Computed values

When $\mathrm{S_{F}}$ in YInF$_{6}$ (#225) (growth conditions most conducive to defect formation) is calculated with r²SCAN with HSE06 band edges (remark: further charges may be stable), the formation energy with Fermi level in mid gap is 2.16 eV.

When $\mathrm{O_{i}}$ in Al$_{2}$SiO$_{5}$ (#58) (growth conditions most conducive to defect formation) is calculated with r²SCAN with HSE06 band edges, the formation energy with Fermi level in mid gap is 2.30 eV.